First-principles data

Compound & Symmetry & Method & Valence-band effective DOS at 300 K [cm⁻³] & Valence-band separation Ev1 − Ev2 within the VBM spin channel [eV] & Energy distance to the opposite-spin VBM [eV] \\
\hline
monoclinic Mn3OF8 & Cc & r2SCAN+U & 2.4e+20 & 0.01 & 1.03 \\